Task: estimate the r²SCAN result for NdNi2In intermetallic (Pmma).
Answer: states at the Fermi level per eV per atom of its element (Nd 5d) 0.57, states at the Fermi level per eV per atom of its element (Ni 3d) 0.50, states at the Fermi level per eV per atom of its element (In 5s) 0.037 and states at the Fermi level per eV per atom of its element (In 5p) 0.33

Task: estimate the HSE06 result for Ge substituting for In in SrLa2InN (P2/m) (1 in 6).
Answer: density of states within about 0.4 eV of the Fermi level 0.307 states/eV per atom